Calculated properties

According to PET-MAD, harmonic, on a structure that the potential relaxed and DFT didn't, Ru2AgP3 in Pm has a lowest zone-center optical phonon frequency (MLIP, imaginary shown as negative) of 19 1/cm, a MLIP highest zone-center phonon frequency without the non-analytical correction of 551 1/cm, a MLIP-predicted frequency of the softest cell-doubling mode (negative for an unstable mode) of 9 1/cm, a wavenumber of the largest imaginary mode from a machine-learned force field (written as negative, 0 if absent) of 0 1/cm, a highest phonon frequency from a machine-learned interatomic potential of 551 1/cm and an average vibrational frequency calculated with a machine-learned force field of 239 1/cm. According to PET-MAD, harmonic, on a structure that the potential relaxed and DFT didn't, Sc2Ir2B in C2/m has a lowest zone-center optical phonon frequency (MLIP, imaginary shown as negative) of 58 1/cm, a MLIP highest zone-center phonon frequency without the non-analytical correction of 655 1/cm, a MLIP-predicted frequency of the softest cell-doubling mode (negative for an unstable mode) of 26 1/cm, a wavenumber of the largest imaginary mode from a machine-learned force field (written as negative, 0 if absent) of 0 1/cm, a highest phonon frequency from a machine-learned interatomic potential of 698 1/cm and an average vibrational frequency calculated with a machine-learned force field of 249 1/cm. According to PET-OMat, harmonic, on a structure that the potential relaxed and DFT didn't, Ge3MoO6 in R-3 has a lowest zone-center optical phonon frequency (MLIP, imaginary shown as negative) of -65 1/cm, a MLIP highest zone-center phonon frequency without the non-analytical correction of 884 1/cm, a MLIP-predicted frequency of the softest cell-doubling mode (negative for an unstable mode) of -63 1/cm, a wavenumber of the largest imaginary mode from a machine-learned force field (written as negative, 0 if absent) of -65 1/cm and a highest phonon frequency from a machine-learned interatomic potential of 897 1/cm. According to PET-MAD, harmonic, on a structure that the potential relaxed and DFT didn't, In5AlO4 in R-3m has a lowest zone-center optical phonon frequency (MLIP, imaginary shown as negative) of -11 1/cm, a MLIP highest zone-center phonon frequency without the non-analytical correction of 761 1/cm, a MLIP-predicted frequency of the softest cell-doubling mode (negative for an unstable mode) of -11 1/cm, a wavenumber of the largest imaginary mode from a machine-learned force field (written as negative, 0 if absent) of -11 1/cm and a highest phonon frequency from a machine-learned interatomic potential of 761 1/cm.